{"formula": "BaFr2Cl4", "sg": "I4/mmm, tetragonal", "xc": "HSE06+BSE", "lowest direct exciton binding energy [eV]": 0.956, "E_opt (first bright exciton) [eV]": 4.669, "n(589 nm) with excitonic effects": 1.722}